IrO₆PdSr₂ in I4/m was studied in optB88-vdW (remark: another spin order may be lower), where its magnetic moment equals 1.73 μB per formula unit.